Simulation summary

| Crystal | Symmetry | Case | Method | Result |
|---|---|---|---|---|
| β-TaON | P21/c | neutral O vacancy, O-rich | r²SCAN | unrelaxed defect formation energy 6.01 eV; change in net magnetisation 0.0 Bohr magnetons |
| ThSe2Cl2 | C2/m | +1.5% biaxial strain in the (001) plane | r²SCAN+D3(BJ) | strain energy 2.727 meV per atom; avg. in-plane stress (+ = tension) 0.971 GPa |
| ZnNiTiO$_4$ | Imma | - | GW (G0W0 from r²SCAN) | QP weight at the VBM 0.70; Z factor at the conduction band edge 0.72 |
| La$_2$Ag$_4$Zn$_5$ | Fmmm | - | r²SCAN | density of states at the Fermi level 0.45 per eV per atom |
| ZnBe$_2$F$_6$ | C2/c | - | r²SCAN | mean Bader atomic volume of zinc 8.7 Å³; mean Bader atomic volume of beryllium 1.3 Å³; mean Bader atomic volume of fluorine 14.4 Å³ |
| C$_{10}$H$_3$Br$_2$Cl$_2$IN$_2$ | P1 | - | r²SCAN+rVV10 | DOS effective mass m$_d$* of the conduction band 9.6 mₑ; conduction-band effective DOS at 300 K 7.5e+20 cm⁻³; gap to the next-higher conduction band 0.03 eV; m$_h$ 16 mₑ; valence band DOS mass 11 mₑ; N$_V$ (300 K) 9.6e+20 cm⁻³ |
| film of ZrSi on SiGe (100) | - | - | r²SCAN | interfacial energy per unit area (γ$_{int}$) 1.66 J/m^2 |
| La3Ir2Cu4 | C2/m | - | r²SCAN | bare intraband plasma frequency ħω_p 2.81 eV; minimum unscreened ħω_p over polarizations 2.08 eV; lowest bulk plasmon energy 11.46 eV; fraction of incident sunlight absorbed by an opaque specimen 44 %; visible light transmittance of a 10 nm film 20 %; hyperbolic spectral bandwidth Δ(ħω) 0.00 eV |
| ZrNiSn (zirconium nickel stannide) | P6$_3$mc | - | r²SCAN | ⟨q$_{Bader}$⟩(Zr) 1.50 e; ⟨q$_{Bader}$⟩(Ni) -0.90 e; ⟨q$_{Bader}$⟩(Sn) -0.61 e |
| AgTiTeO$_6$ | C2/c | at T = 600 K | r²SCAN | median speed of the phonons responsible for heat conduction along the hardest heat-flow direction 1.4 km s⁻¹; median relaxation time of heat-carrying phonons along the lowest-κ direction 7.4 ps |
| MgPtSi | F-43m | - | HSE12 | min. optical phonon freq. at Γ (imag. as negative) 197.2 cm-1 |
| La$_2$MgGe$_6$ | C2/m | - | r²SCAN | density of states at the Fermi level 0.19 per eV per atom |
| MgIrSi2 | Cmcm | - | r²SCAN | N(E$_F$) including spin-orbit coupling 0.27 per eV per atom; E$_{coh}$ with spin-orbit coupling 4.90 eV per atom |
| Ca$_2$NiTeO$_6$ | P2$_1$/c | at T = 300 K | r²SCAN+U | κ$_L$ along a 5.6 W/m·K; lattice thermal conductivity along the b axis 5.3 W/m·K; c-axis lattice thermal conductivity 5.7 W/m·K |
| CaRu2Al10 | Cmcm | (110) surface, ending in 3 Al over 2 Al and, on the other side, ending in 2 Al over Al | r²SCAN | average surface energy of the two slab faces 1.51 J/m^2; azimuthally averaged mean surface stress (tensile > 0) 1.9 N/m |
| As (arsenic) | Imma | - | HSE06+D3(BJ) | density of states within about 0.4 eV of the Fermi energy 0.078 states/eV per atom |